Computed values

Crystal & Functional & Spin moment per Ti atom [Bohr magnetons] & Spin moment per Fe atom [Bohr magnetons] \\
\hline
CsCl-type FeTi & vdW-DF2 & 0.00 & 0.00 \\